Computed values

We ran DFT (r2SCAN) on EuBO3 [R-3c] and found that its total magnetic moment per formula unit is 6.0 μB.